DFT results

DFT (r2SCAN) gives HfFeGa5 (P4/mmm) a mean-field ordering temperature of 658 K, a Curie–Weiss temperature of -497 K and a magnon bandwidth of 264 meV. DFT (r2SCAN) predicts that cubic ZnPt2Hf (Fm-3m, No. 225) has a density of electronic states at εF of 0.43 per eV per atom. optB88-vdW gives monoclinic NiWSi2 (Cm, No. 8) a computed band gap of 0.00 eV. DFT (r2SCAN) predicts that tetragonal ZrScSi2Sb2 (P4mm, No. 99) has an average volume per atom of 20.5 Å³ per atom. DFT (r2SCAN) predicts that Ca2Pt2Al (C2/c) has a compression modulus of 84 GPa. DFT (r2SCAN) gives hexagonal GaPtTh (P-62m, No. 189) a Ga NQCC (absolute value) of 16.3 MHz and a highest pure quadrupole resonance frequency of gallium of 8.75 MHz. PET-OMat-S (machine-learned potential) gives monoclinic InZn2Rh8Sc4Ge (C2/m, No. 12) an average volume per atom of 15.6 Å³ per atom. DFT (r2SCAN) predicts that hcp Gd (P63/mmc, No. 194) has an average QTAIM charge of Gd of 0.00 e. DFT (r2SCAN) gives monoclinic GaZn2Cu6 (C2/m, No. 12) a formation energy of -0.07 eV/atom. DFT (r2SCAN) gives an isolated Ta solute atom in hexagonal InAuYb (P-62m, No. 189) (remark: it replaces Yb) an enthalpy of dissolution per solute atom at saturation of 1.50 eV and a change in volume on solute incorporation of -15.5 Å³ per solute atom. HSE12 predicts that rhombohedral AlIn4As3Sb2(11-20) surface (R3m, No. 160) (8.7-Å-thick slab) has a computed min. direct gap of 1.686 eV. hybrid DFT (HSE06) gives BaAg2GeTeS3 (P1) a computed band gap of 1.31 eV. DFT (r2SCAN) predicts that Ti3Sn7O20 (Cmmm) has a net spin moment of 0.00 μB per atom. DFT (r2SCAN) predicts that Ca5PdIn4 (P4/mmm) has a bare intraband plasma frequency ħω_p of 5.76 eV, a minimum unscreened plasma energy over polarizations of 5.39 eV, a lowest bulk plasmon energy of 10.64 eV, a −ε1/ε2 at 633 nm of 1.1, a percentage of solar radiation absorbed by an opaque slab of 32 % and a luminous transmittance of a 10 nm thick film of 42 %. PET-OMAD-S (machine-learned potential) predicts that rhombohedral AlHf2C (R3m, No. 160) has an average volume per atom of 16.3 Å³ per atom. DFT (r2SCAN) gives hexagonal CaAl9TiO18B (P63/m, No. 176) a modulus of elasticity in shear of 130 GPa and an elastic modulus (E) of 326 GPa.